Calculations on CaBe2Ge2-type YIr$_{2}$Si$_{2}$ with r2SCAN yield a volume of the conventional unit cell (Z = 2) of 165.7 Å³.
Calculations on TiNbPd$_{6}$ (space group P4/mmm) with r2SCAN yield a conventional cell volume of 120.6 Å³ and a number of atoms in the cell of 8.
With r²SCAN+rVV10, we obtain for CsCuCdS$_{2}$ (space group I$\bar{4}$m2) a conventional cell volume (Z = 2) of 241.2 Å³.
Calculations on Mg2GeSnN4 (space group I-4) with r2SCAN yield a unit cell volume of 204.9 Å³ and a number of formula units Z of 2.